First-principles data

Task: estimate the r²SCAN+U result for Gd3Fe4CmO12 in Pm.
Answer: electrons per atom (filled shells, Cm 6d) 1.2, band centre from the valence band top (filled shells, Cm 6d) -3.24 eV, electrons per atom (filled shells, Cm 5f) 7.1, band centre from the valence band top (filled shells, Cm 5f) -0.75 eV, electrons per atom (filled shells, O 2p) 5.0 and band centre from the valence band top (filled shells, O 2p) -2.61 eV